DFT results

HfTiZnIn [P4mm] was studied in rev-vdW-DF2, where its cell volume (4 atoms) equals 73.82 Å³.

Within HSE06 hybrid DFT, U2Ta [P6/mmm] is found to have a cell volume (3 atoms) of 56.79 Å³.

Cs5OCl2F [Cmc2_1] was studied in r²SCAN+rVV10, where its cell volume equals 1243 Å³, its number of atoms in the cell equals 36 and its volume per atom equals 34.52 Å³.

Mg3Ir2PdIn3 [P-62m] was studied in r2SCAN meta-GGA, where its cell volume equals 161.7 Å³ and its number of atoms in the cell equals 9.

Within PET-OMAD-S (machine-learned potential), Ba2ZrTiO6 [P4/mmm] is found to have a cell volume (10 atoms) of 135.7 Å³ and a volume per atom of 13.57 Å³.

Within r2SCAN meta-GGA, Ca2YbReO6 [P2_1/c] is found to have a cell volume (Z = 2) of 253.6 Å³.

Ga2O3 [R3m] was studied in TM (remark: doubtful: the cell isn't fully relaxed), where its cell volume (hexagonal axes, 15 atoms) equals 156.0 Å³.

Within RPBE, BiTe [Fm-3m] is found to have a cell volume (Z = 4) of 281.7 Å³ and a volume per atom of 35.22 Å³.

Within PET-OMAD-S (machine-learned potential), SiSn [P6_3mc] is found to have a cell volume of 107.5 Å³ and a number of atoms in the cell of 4.

Sc2ZrMg [Pmm2] was studied in DFT-LDA, where its cell volume equals 87.07 Å³, its number of atoms in the cell equals 4 and its volume per atom equals 21.77 Å³.

Within r²SCAN+rVV10, CuBi [Pmma] is found to have a cell volume of 173.3 Å³ and a number of formula units Z of 4.

PtNi4In [P-6m2] was studied in DFT (PBEsol), where its cell volume (Z = 1) equals 76.96 Å³ and its volume per atom equals 12.83 Å³.